First-principles data

## HoPt2 (space group Fd-3m)
PBE+D3 results
volume of the conventional unit cell (Z = 8): 437.3 Å³
volume per atom: 18.22 Å³

## YMgGa (space group P$\bar{6}$2m, no. 189)
r2SCAN results
volume of the conventional unit cell (Z = 3): 202.4 Å³
volume per atom: 22.49 Å³